optB86b-vdW gives InGeTe₃ (space group R3̄) a total spin moment of 0.00 μB/formula unit.
r²SCAN predicts that BBr2F (space group P-1) has a total spin moment of 0.00 μB/formula unit.
r²SCAN gives Cs2RuCl2F4 (space group Fmmm) a total spin moment of 0.00 μB/formula unit.
LDA gives Fe₂CoNiB₂ (space group Cm) (remark: another spin order may be lower) a total spin moment of 5.61 μB/formula unit.